DFT results

| Compound | Space group | Functional | Vibrational contribution to the entropy at 50 K [J/(mol K)] | Vibrational contribution to the entropy at 100 K [J/(mol K)] | Vibrational contribution to the entropy at 200 K [J/(mol K)] | Vibrational contribution to the entropy at 298 K [J/(mol K)] | Vibrational contribution to the entropy at 600 K [J/(mol K)] | Vibrational contribution to the entropy at 1000 K [J/(mol K)] | lab value |
|---|---|---|---|---|---|---|---|---|---|
| Mn$_4$SiO$_7$ | #173 | r2SCAN+U | 10 | 48 | 139 | 218 | 395 | 539 | - |
| tetragonal spinel ZnMn$_2$O$_4$ | - | r2SCAN+U | 5.6 | 25.9 | 77.7 | 125.3 | 230.3 | 315.0 | standard entropy = 149.7 J/(mol K) (hetaerolite, 298.15 K) |
| V$_3$GaC$_2$ | #194 | DFT-r2SCAN | 3.6 | 20.4 | 64.8 | 105.0 | 193.2 | 265.2 | - |
| RbCr3S5 | C2/m | DFT-r2SCAN | 18.0 | 64.8 | 162.9 | 238.5 | 385.2 | 498.6 | - |
| NaYRuH$_6$ | #216 | DFT-r2SCAN | 6.3 | 28.8 | 72.9 | 110.7 | 205.2 | 297.0 | - |
| ramsdellite TiO2 | Pnma | DFT-r2SCAN | 2.1 | 9.3 | 29.7 | 49.2 | 93.0 | 129.0 | TiO2 (phase not stated): standard entropy = 49.9 J/(mol K) (298 K) |
| IrPTe | #198 | DFT-r2SCAN | 5.1 | 22.5 | 56.4 | 81.6 | 130.8 | 168.3 | - |
| CuPtGaO$_4$ | #74 | DFT-r2SCAN | 10.5 | 37.1 | 91.0 | 139.3 | 244.3 | 329.7 | - |
| Mg$_2$TeSe | #160 | r2SCAN+rVV10 | 21.6 | 53.2 | 104.8 | 140.4 | 207.2 | 257.6 | - |
| double perovskite Ba$_2$ScNbO$_6$ | #225 | DFT-r2SCAN | 16 | 62 | 156 | 231 | 387 | 510 | - |
| La$_2$NiSnO$_6$ | #14 | r2SCAN+U | 16 | 59 | 149 | 224 | 380 | 503 | - |
| CaMgIn$_4$S$_8$ | #160 | DFT-r2SCAN | 53 | 148 | 321 | 442 | 676 | 851 | - |
| PtH2Cl6 | C2/c | r2SCAN+rVV10 | 46.8 | 110.7 | 212.4 | 284.4 | 422.1 | 528.3 | - |
| Nb5Ga3 | I4/mcm | DFT-r2SCAN | 16.8 | 72.8 | 176.0 | 248.0 | 383.2 | 484.0 | - |
| Ti$_2$Pd$_2$InSb | #122 | DFT-r2SCAN | 18.0 | 63.6 | 144.0 | 198.6 | 300.0 | 375.6 | - |
| Gd2Si2O7 | P41212 | DFT-r2SCAN | 12 | 48 | 126 | 195 | 348 | 477 | - |